First-principles data

[OFR2] MoScV4 [F-43m, cubic]: enthalpy of formation = 0.13 eV per atom
[DFT-PBEsol] Cu3F8Se [C222, orthorhombic]: enthalpy of formation = -1.32 eV per atom
[r2SCAN-L] Sc4RhNi2Zn [R-3m] (remark: doubtful: it includes the strain energy of another functional's geometry): enthalpy of formation = -0.58 eV per atom
[r2SCAN+rVV10] ClMoS3Se [P-1, triclinic]: enthalpy of formation = -0.58 eV per atom
[DFT-r2SCAN] Ca3Li8N12Si4Sr3 [P2, monoclinic]: enthalpy of formation = -1.12 eV per atom
[r2SCAN+rVV10] As4PdSe8Tl2 [P-1, triclinic]: enthalpy of formation = -0.23 eV per atom
[r2SCAN+rVV10] C14H14MnN10 [P21/c, monoclinic]: enthalpy of formation = 0.06 eV per atom
[DFT-HSE06] Cu3S5SeY3 [P31m, trigonal] (remark: doubtful: it includes the strain energy of another functional's geometry): enthalpy of formation = -1.29 eV per atom
[DFT-r2SCAN] Se5Ti3 [P-1, triclinic]: enthalpy of formation = -1.34 eV per atom
[r2SCAN+rVV10] AgBrCl6 [P-1, triclinic]: enthalpy of formation = -0.24 eV per atom
[DFT-HSE06] AuBi3O6 [P2/m, monoclinic]: enthalpy of formation = -0.83 eV per atom
[r2SCAN+rVV10] SbSc3Te2 [Immm, orthorhombic]: enthalpy of formation = -1.27 eV per atom
[AM05] BaSb2Tl4 [C2/m, monoclinic] (remark: doubtful: it includes the strain energy of another functional's geometry): enthalpy of formation = -0.24 eV per atom
[DFT-r2SCAN] Fe2Sc6Zn [Immm, orthorhombic]: enthalpy of formation = -0.08 eV per atom
[r2SCAN+rVV10] rock-salt burnt lime, no spin: enthalpy of formation = -3.28 eV per atom; vs lab value: CaO (cubic, Fm-3m): formation enthalpy = -151.9 kcal/mol
[DFT (LDA)] B3Cr2 [Cmcm, orthorhombic]: enthalpy of formation = -0.49 eV per atom
[DFT-r2SCAN] Au3LaSi2 [C2/m, monoclinic]: enthalpy of formation = -0.56 eV per atom
[DFT-r2SCAN] GeMgY [I4/mmm, tetragonal]: enthalpy of formation = -0.75 eV per atom
[optPBE-vdW] BaSb [P63/mmc, hexagonal]: enthalpy of formation = -1.02 eV per atom
[DFT-r2SCAN] Pd0.5Ir0.5F4 [Fdd2, orthorhombic], random substitutional alloy: enthalpy of formation = -1.48 eV per atom
[DFT-r2SCAN] C4MgSc8 [C2/m, monoclinic]: enthalpy of formation = -0.51 eV per atom
[DFT-r2SCAN] Sc3InS [Pnma]: enthalpy of formation = -1.13 eV per atom
[DFT-PBEsol] Al3PtRhRu [Amm2, orthorhombic]: enthalpy of formation = -0.97 eV per atom
[r2SCAN+SOC] C3Ta2TiV3 [P3m1, trigonal]: enthalpy of formation = -0.62 eV per atom
[r2SCAN+rVV10] BaFrSe4V [P21/m, monoclinic]: enthalpy of formation = -1.48 eV per atom
[PET-MAD-S 1.6 (machine-learned potential)] CuI6Rh [C2/m, monoclinic] (remark: doubtful: it includes the strain energy of another functional's geometry): enthalpy of formation = -0.35 eV per atom
[r2SCAN+SOC] S2Sc6Se3Si [C2/m, monoclinic] (remark: doubtful: it includes the strain energy of another functional's geometry): enthalpy of formation = -1.82 eV per atom
[DFT-r2SCAN] Ca2F11Pa [Ibam, orthorhombic]: enthalpy of formation = -3.50 eV per atom
[DFT-r2SCAN] Ag2FePd8 [C2/m, monoclinic]: enthalpy of formation = -0.09 eV per atom
[BLYP] Co6SiGe [Fm-3m] (remark: doubtful: it includes the strain energy of another functional's geometry): enthalpy of formation = 0.02 eV per atom
[DFT-r2SCAN] GeIr3Mg2 [R-3m, rhombohedral]: enthalpy of formation = -0.36 eV per atom
[r2SCAN+rVV10] AgAlIn4Te8 [P-42m, tetragonal]: enthalpy of formation = -0.41 eV per atom